[r2SCAN meta-GGA] V2Al5Ge5 in Cmcm, (001) surface (remark: on the first side of (001), N next to Al, H to V): E_FS(NH₃ dissociation, adjacent fragments, r²SCAN) = -1.35 eV